DFT results

At the r2SCAN+U level, the barium manganese iron oxide BaMn₂Fe₄O₁₁ (space group Cc) shows a unit cell volume of 784.8 Å³ and a number of atoms in the cell of 72.
According to DFT (PBEsol), the thallium cadmium zinc fluoride Tl₂CdZnF₆ (space group Fm-3m) has a unit-cell volume (40 atoms) of 612.0 Å³.
According to DFT (PBE), ScZn₃ intermetallic (space group P6₃/mmc) has a unit cell volume of 132.9 Å³ and a number of formula units Z of 2.
According to MACE-MPA-0 (machine-learned potential), CuPt-ordered InGaAs₂ has a cell volume (hexagonal axes) of 321.9 Å³, a number of formula units Z of 3 and a volume per atom of 26.83 Å³.